DFT results

When ordered CaMgGe0.5Si0.5 [P4mm] is calculated with DFT (r2SCAN), the elastic stiffness constant C11 is 115 GPa, the elastic stiffness constant C12 is 7.4 GPa, the elastic stiffness constant C13 is 30.4 GPa, the elastic stiffness constant C33 is 92.1 GPa, the elastic stiffness constant C44 is 40.1 GPa and the elastic stiffness constant C66 is 36.7 GPa.